Calculated properties

Formula & Symmetry & Method & Result \\
\hline
ZnThN2 & P63/mmc & HSE06 & calculated direct band gap 2.71 eV \\
LiCr2F6 & P-31c & PBE & ρ_calc 3.68 g/cm³; atomisation energy per atom 4.45 eV per atom; density of states at the Fermi energy 0.31 per eV per atom \\
K₂Se₂S & Cmc2₁ & HSE06 & calculated electronic band gap 1.8 eV \\
ordered Ba₀.₇₅Sr₀.₂₅B₂O₄ & P2/c & r²SCAN+rVV10 & bulk elastic modulus 70 GPa \\